Formula	Space group	Method	Result
Hf₂SiGeO₈	No. 65	DFT (PBE)	unit-cell volume 260.7 Å³; number of formula units Z 2; volume per atom 10.86 Å³
silver indium hafnium oxide Ag₃InHfO₅	No. 99	r2SCAN meta-GGA	unit-cell volume 144.9 Å³; number of formula units Z 1
manganese telluride MnTe	No. 119	LAK	unit-cell volume (Z = 2) 133.1 Å³; volume per atom 33.28 Å³
titanium chromium sulfide Ti₃Cr₃S	No. 8	PET-MAD-S 1.6 (machine-learned potential)	unit-cell volume (14 atoms) 195.7 Å³; volume per atom 13.98 Å³